Calculated properties

VASP (PBE) run on Ag-on-Ag(100) growth (strain +2%, substrate temperature 300 K, deposition rate 0.02 ML/s) finished: on-terrace diffusion activation energy Ea = 0.470 eV, Ea for step descent = 0.600 eV, decimal logarithm of the island density per square centimetre = 11.88, exposed seed fraction at a nominal coverage of 1 ML = 23.7 %, fraction of atoms that exchange places with seed atoms = 0.0 %